According to DFT (r2SCAN), Al2V4O13 (C2/m) has a compression modulus of 104 GPa.

According to DFT-PBEsol, GdCuAl4Ge2 (R-3m) has a compression modulus of 86 GPa.

At the DFT (r2SCAN) level, MgSiF6 (R-3) shows a compression modulus of 33 GPa.

At the DFT (r2SCAN) level, Y3Rh9Sn3Ge2 (P-62m) shows a compression modulus of 163 GPa.

According to r2SCAN+rVV10, Sr2Ga2O5 (Pbam) has a compression modulus of 137 GPa.

At the DFT (r2SCAN) level, TbMoB4 (Pbam) shows a compression modulus of 222 GPa.

According to DFT (r2SCAN), Pd4Te (Fdd2) has a compression modulus of 136 GPa.

According to N12, In2Ga2PSb3 (P-4m2) has a compression modulus of 51 GPa.

According to DFT (r2SCAN), GeSi7O16 (Immm) has a compression modulus of 302 GPa.

At the DFT (r2SCAN) level, Y3VPd12 (P4/mmm) shows a compression modulus of 145 GPa.

At the r2SCAN+rVV10 level, Cs8Au3Br4 (C2/m) shows a compression modulus of 11 GPa.

At the DFT (r2SCAN) level, monoclinic cobalt metagermanate shows a compression modulus of 135 GPa.

At the PET-MAD-S 1.6 (machine-learned potential) level, Cu2ZnPbO4 (C2/m) shows a compression modulus of 121 GPa.

At the DFT (r2SCAN) level, MgCu6Al6 (Immm) shows a compression modulus of 120 GPa.

According to DFT (r2SCAN), LaHf2Co2 (I4/mmm) has a compression modulus of 110 GPa.

According to r2SCAN+rVV10, C9H9BrN2O4 (P-1) has a compression modulus of 14 GPa.

According to MACE-MPA-0 (machine-learned potential), MnNi2Pt9 (P-3m1) has a compression modulus of 236 GPa.

According to MS2, ZnSO4·7H2O (P212121) has a compression modulus of 27 GPa.

At the DFT-PBEsol level, Zr2Ta2CoIrSi4 (C222) shows a compression modulus of 183 GPa.

According to PET-OMAD-S (machine-learned potential), SnPbGe2 (P-4m2) has a compression modulus of 44 GPa.

At the DFT (r2SCAN) level, MgNiIn (Fddd) shows a compression modulus of 87 GPa.

According to DFT (r2SCAN), ScTiRh6 (P4/mmm) has a compression modulus of 224 GPa.

At the DFT (r2SCAN) level, Mg4Pd3As (R-3m) shows a compression modulus of 85 GPa.

At the Stillinger-Weber (force field) level, Zn6S2SeTe3 (P3m1) shows a compression modulus of 89 GPa.

At the r2SCAN+rVV10 level, KNaCdSnS4 (I-4) shows a compression modulus of 30 GPa.

According to DFT (r2SCAN), NbV3C2P2 (P3m1) has a compression modulus of 234 GPa.

At the r2SCAN+rVV10 level, Ca6S5 (C2/m) shows a compression modulus of 54 GPa.

At the r2SCAN+rVV10 level, C4H5AgN4S2 (P-1) shows a compression modulus of 13 GPa.

According to DFT-PBEsol, IrRhNi2Al4 (R-3m) has a compression modulus of 197 GPa.

According to PBE0, Reuss's bound, as under hydrostatic pressure, barium manganese fluoride (Cmc21) has a compression modulus of 54 GPa.

According to DFT (r2SCAN), SrRuO4 (I41/a) has a compression modulus of 73 GPa.

At the DFT-PBEsol level, B4AlP3As2 (Imm2) shows a compression modulus of 134 GPa.